Computed values

With r²SCAN, we obtain for InNaSe2 [P-6m2, hexagonal] a unit cell volume (4 atoms) of 103.3 Å³.